Formula & System & Method & Electronic heat capacity coefficient γ [mJ/(mol K²)] \\
\hline
Ir2Co & (110) film, about 9 Å thick ({100} on the underlying cubic axes) & PBEsol+DMFT & 18.537 \\